DFT results

- Ti2PdNiSi4 [Pm]: r²SCAN unit cell volume (8 atoms) 114.0 Å³
- platinum bismuth telluride PtBiTe [Pmn2₁]: GGA-PBEsol unit cell volume (Z = 2) 154.9 Å³
- magnesium vanadium iodide Mg₂VI₆ [P3̄1m]: HSE06+D3 cell volume V (9 atoms) 311.3 Å³
- magnesium aluminum tin arsenide MgAl₂SnAs₄ [I4̄]: r2SCAN+rVV10 conventional cell volume 397.3 Å³, number of atoms in the cell 16
- chalcopyrite CuBSe₂: HSEsol cell volume (16 atoms) 264.0 Å³, volume per atom 16.50 Å³
- Ba₂Sr₂Ni₈V₇MoO₃₂ [C2]: r2SCAN+U conventional cell volume 1263 Å³, number of formula units Z 2, volume per atom 12.14 Å³
- WS₂O [Cmme]: HSE12 (remark: doubtful: it relaxed to a cell whose proportions differ from the given one's by over 8%) volume of the conventional unit cell (16 atoms) 420.1 Å³
- lanthanum copper antimonide La₄Cu₅Sb₈ [P4mm]: r2SCAN+rVV10 cell volume V (17 atoms) 405.5 Å³